Computed values

DFT-r2SCAN run on thallium(I) pertechnetate (I4_1/a) finished: net spin moment = 0.00 μ_B/atom
DFT-r2SCAN run on Li2CdGe3 (I-42d) finished: net spin moment = 0.00 μ_B/atom